NaNpF4 (I41/amd) by r²SCAN -> cohesive energy 5.25 eV/atom, density 6.35 g/cm³, formation energy with spin-orbit coupling -3.710 eV/atom
K2TiO3 (potassium metatitanate) (Cmcm), Cr-on-Ti substitution, in the growth limit that most favours this defect by r2SCAN with HSE06 band edges -> formation energy with Fermi level in mid gap 0.21 eV
I4/mcm KInTe2(110) on P-3m1 Mg3Nb6O11(10-10) by r2SCAN+rVV10 with HSE06 band edges -> valence offset (film less substrate) -0.66 eV, conduction offset (film less substrate) -0.23 eV
Cs2SrPb2Se4 (C2/m) by SevenNet-l3i5 (machine-learned potential) -> volume 38.9 Å³/atom
Ba2Cu2TeSF2 (P4mm) by r²SCAN (remark: has imaginary modes) -> electronic permittivity 5.59, refractive index 2.36, birefringence 0.403, reflectance below the gap 0.164, electronic polarisability 24.3 Å³ per formula unit, highest polar longitudinal frequency 352 cm-1
Sr2TaNbO7 (Amm2) by HSE06 (remark: doubtful: it includes the strain energy of another functional's geometry) -> energy of mixing from Sr2Ta2O7 and Sr2Nb2O7 in the Cmcm structure 0.206 meV/atom
BaCaTi2O6 (Amm2, orthorhombic) by r²SCAN -> highest polar longitudinal frequency 823 cm-1
CoCaGe$_3$ (Cmmm) by r²SCAN -> energy of formation -0.34 eV/atom